compound & space group & theory & theoretical band gap [eV] \\
\hline
BaSr3I8 & R-3m & r2SCAN+rVV10 & 3.93 \\